Calculated properties

r²SCAN run on ZnCuMn₄N₂ (Amm2) finished: shear modulus = 83.2 GPa, E = 200 GPa, Poisson's ratio (μ) = 0.20, density = 6.76 g/cm^3, incompressibility K = 112 GPa, elastic anisotropy index Aᵁ = 0.03
r2SCAN+U+rVV10 run on MnCd₂TlBr₈ (P1̄) finished: Mn magnetic moment = 4.09 Bohr magnetons
HSE06, intrinsic part, bands filled at 300 K run on Bi2Se (P-3m1) finished: spin Hall conductivity σSH from the HSE06 hybrid functional = 252 ħ/e S/cm, unconventional spin Hall conductivity (HSE06, spin polarisation along the spin flow) = 100 ħ/e S/cm
r²SCAN run on Ga₂InLa₃ (P4/mmm) finished: ⟨V_Bader⟩(La) = 25.3 Å^3, ⟨V_Bader⟩(In) = 34.3 Å^3, ⟨V_Bader⟩(Ga) = 29.5 Å^3
r2SCAN+rVV10 run on Nb₃ZrSe₈ (R3̄m) finished: volume = 23.5 Å3/atom
r2SCAN+SOC run on Ca3Rh(CN)3 (P63/m) finished: r2SCAN Eg w/ SOC = 0.84 eV
r2SCAN+rVV10 run on ScSbSe₃ (R3m), at 600 kelvin finished: median vg (heat carriers, lowest-κ direction) = 1.6 km s⁻¹, median phonon lifetime (heat-carrying modes, minimum-κ direction) = 39 ps
r²SCAN run on alpha-Zr₅Si₄ finished: centroid of the Zr-projected phonon DOS = 176 cm^-1, centroid of the Si-projected phonon DOS = 303 cm^-1